Computed values

[r2SCAN] Sm₃Co₆Sn₅ in Immm: largest local spin moment inside an atomic sphere, neglecting 4f moments = 1.91 μB, energy change from the most favourable altermagnetic order to the most favourable competing order = -102 meV per magnetic atom